Calculated properties

With PBEsol, we obtain for Li$_{2}$ZrN$_{2}$ (P$\bar{3}$m1, no. 164) (under uniaxial strain of -1% in the [11$\bar{2}$0] direction) (remark: without LO-TO splitting) a highest zone-center phonon of 633 cm⁻¹. With HSE06, we obtain for FeGa$_{4}$As$_{4}$Se (Cm, no. 8) a theoretical least direct gap of 1.29 eV.